Calculated properties

[r2SCAN meta-GGA] YZn3As3 in P63/mmc: band center ε_4p − E_VBM of occupied As states = -3.12 eV
[r2SCAN+rVV10] trigonal Cs₃As₂Cl₉ in P-3m1: band center ε_3p − E_VBM of occupied Cl states = -2.46 eV
[r2SCAN+rVV10] orthorhombic BaLu₂Te₄ in Pnma: band center ε_5s − E_VBM of occupied Te states = -10.56 eV, number of electrons in occupied 5p states per Te atom = 4.8, band center ε_5p − E_VBM of occupied Te states = -2.15 eV
[r2SCAN+rVV10] tetragonal Tl₂AuCl₄ in P4/mmm: band center ε_3p − E_VBM of occupied Cl states = -3.06 eV